DFT results

the cobalt hafnium zirconium silicide Co₄HfZrSi₄ (space group No. 65) was studied in PET-OMat-S (machine-learned potential), where its unit-cell volume (20 atoms) equals 269.1 Å³. Within DFT-PBEsol, Hf3ZrO2S2 (space group P3m1) is found to have a volume of the unit cell of 111.6 Å³ and a number of formula units Z of 1.